Calculated properties

We ran LDA on CrRbS₂ (R3m) (remark: another spin order may be lower) and found that its M_tot per f.u. is 3.0 μB.
We ran PBE+U on kosmochlor (CrNaSi₂O₆) and found that its M_tot per f.u. is 3.0 μB.
When α-manganese(II,III) oxide is calculated with vdW-DF3-opt2 (remark: in its own antiferromagnetic order), the M_tot per f.u. is 0.00 μB.
We ran HSE06+D3 on WSn₃Te₅ (Pc) and found that its M_tot per f.u. is 0.00 μB.
When RuAsSe (P2₁/c) is calculated with r²SCAN+rVV10, the M_tot per f.u. is 0.00 μB.
We ran r²SCAN+rVV10 on RuTeS (P21/c) and found that its M_tot per f.u. is 0.00 μB.
When Ge2Se3 (R-3m) is calculated with HSE06+D3, the M_tot per f.u. is 0.00 μB.
When Rh₅Co₄ (I4/mmm) is calculated with r²SCAN, the M_tot per f.u. is 12.37 μB.
We ran LDA+SOC on AlCoPtMn (F-43m) and found that its M_tot per f.u. is 4.96 μB.
When NiLi₃As₂ (Pn-3m) is calculated with PBE, the M_tot per f.u. is 0.00 μB.
When Ga₄Zr (I4/mmm) is calculated with PBE, the M_tot per f.u. is 0.00 μB.
We ran r²SCAN+rVV10 on La7Po8 (Fm-3m) and found that its M_tot per f.u. is 0.00 μB.
When CoTa₃ (Pm-3n) is calculated with r²SCAN, the M_tot per f.u. is 0.00 μB.
We ran r²SCAN+rVV10 on Ca(OH)Cl (calcium hydroxychloride) (P6₃mc) and found that its M_tot per f.u. is 0.00 μB.
When Pu₂NaF₆ (I4/mmm) is calculated with r²SCAN, the M_tot per f.u. is 0.00 μB.
We ran r²SCAN on Co3Ni2Pt4 (C2/m) and found that its M_tot per f.u. is 9.01 μB.